Compound; Symmetry; Theory; Hull distance [meV per atom]; E_coh [eV per atom]; DOS at the Fermi level [per eV per atom]; Band-structure Sommerfeld coefficient γ_band [mJ/(mol K²)]; Theoretical density [g/cm³]
In2 Mg1; Immm; DFT-r2SCAN; 29; 2.25; 0.37; 2.61; 5.86